Computed values

Ni2CaO4 (P2/c, #13) by r2SCAN+U -> highest phonon frequency 672 cm-1, highest longitudinal phonon frequency at gamma 672 cm-1, mean phonon frequency 374 cm-1, Debye temperature of the mean phonon frequency 717 K, widest phonon gap 0 cm-1, zero point energy 69.5 meV/atom
Ni3(AsO4)2 (P-1) by r2SCAN+U -> highest phonon frequency 887 cm-1, highest longitudinal phonon frequency at gamma 881 cm-1, mean phonon frequency 394 cm-1, Debye temperature of the mean phonon frequency 756 K, widest phonon gap 53 cm-1, zero point energy 73.3 meV/atom